Simulation summary

With r²SCAN, we obtain for ScRhCuZn (F-43m) a plasma energy ħω_p of 5.79 eV, a r.m.s. Fermi speed of 5.71 ×10⁵ m/s and a resistivity–mean free path product (ρλ) of 9.08 ×10⁻¹⁶ Ω m².
Calculations on Ca<sub>6</sub>Au<sub>5</sub>Bi (Cmmm) with r²SCAN yield a plasma energy ħω_p of 3.93 eV, a r.m.s. Fermi speed of 5.45 ×10⁵ m/s, a resistivity–mean free path product (ρλ) of 19.1 ×10⁻¹⁶ Ω m², a smallest principal plasma frequency of 3.35 eV, an ω<sub>p</sub>,max of 4.50 eV and a figure of merit ρλ along the optimal transport axis of 14.9 ×10⁻¹⁶ Ω m².